crystal, space group, theory, result
SrGa2S2Se2, Cccm, r2SCAN meta-GGA, hole effective mass mh* harmonically averaged over directions 0.766 m₀
Sr3WO6, C2/m, r2SCAN meta-GGA, hole effective mass mh* harmonically averaged over directions 2.554 m₀; median photon energy of the optical transitions 8.361 eV